Task: estimate the PBEsol+DMFT result for TiWMoIr (F-43m).
Answer: electronic heat capacity coefficient γ 7.144 mJ/(mol K²)

Task: estimate the PBEsol+DMFT result for HfCoV<sub>2</sub>Ge<sub>2</sub> (I4mm).
Answer: electronic heat capacity coefficient γ 20.904 mJ/(mol K²)